## D019 CdMg3
PET-OMat-S (machine-learned potential) results
volume per atom: 21.9 Å^3/atom